First-principles data

We ran r²SCAN on Lu2Ba3O7 [#139] and found that its magnetic moment is 1.99 μB per formula unit.
We ran HSE06 on PuSb [Fm-3m] (remark: other calculations of this phase find no net moment) and found that its total magnetic moment is 5.07 μB per formula unit.
We ran r2SCAN+rVV10 on TiNaF4 [#14] and found that its net magnetic moment is 0.00 μB/formula unit.
When Zn5Sb4O15 [#158] is calculated with r²SCAN, the magnetic moment is 0.00 μB/formula unit.
We ran r²SCAN on Bi6FeMn5 [#148] and found that its magnetic moment per formula unit is 22.53 μB.
We ran r²SCAN on Mg2Zr2C [P-3m1] and found that its net magnetic moment is 0.00 μB/formula unit.
We ran AM05 on InFe [#191] (remark: another spin order may be lower) and found that its total magnetic moment is 1.87 μB per formula unit.
When Hf2Ni2Pd3Pt [Cm] is calculated with r²SCAN, the M_tot is 0.00 μB per formula unit.
We ran HISS on Ni12Pt3Mn [#123] (remark: doubtful: the run may have ended in a false, metastable or unconverged electronic or spin state; another spin order may be lower) and found that its magnetic moment is 14.36 μB per formula unit.
When TiAl2Br8 [#58] is calculated with r2SCAN+U+rVV10, the net moment per formula unit is 0.00 μB.
We ran r²SCAN on FeMo12Si3 [#47] and found that its total spin moment per formula unit is 0.00 μB.
When CoNbSi [#62] is calculated with r²SCAN, the net magnetic moment is 0.00 μB/formula unit.
When Li5SbSe [#109] is calculated with r²SCAN, the net moment m per formula unit is 0.00 μB.
We ran r²SCAN on Pd27Te5 [F-43m] and found that its net magnetic moment is 0.00 μB/formula unit.
When CrNbO4 [I41md] is calculated with r2SCAN+U, the magnetic moment is 0.00 μB per formula unit.
We ran r2SCAN+U on MgMn2TiO6 [R3] and found that its magnetic moment is 8.0 μB/formula unit.
We ran r²SCAN on AuCoY3 [#12] and found that its magnetic moment per formula unit is 0.00 μB.
When Ru4HgPb [P-6m2] is calculated with WC (remark: doubtful; another spin order may be lower), the net moment m per formula unit is 2.05 μB.
When KHf12B16Bi7 [Pm] is calculated with r2SCAN+rVV10, the total magnetic moment is 0.00 μB per formula unit.
We ran mBEEF on CoRh2Ru2 [#71] (remark: another spin order may be lower) and found that its total spin moment is 1.81 μB/formula unit.
When PdMgBa [#129] is calculated with r²SCAN, the M_tot is 0.00 μB per formula unit.
We ran GGA-PBEsol on Fe3Y [#166] and found that its net magnetic moment is 4.81 μB per formula unit.
When Au9Ge2O11N [#1] is calculated with r²SCAN, the net magnetic moment is 0.00 μB/formula unit.
When strontium thioaluminate [#70] is calculated with r²SCAN, the net magnetic moment is 0.00 μB/formula unit.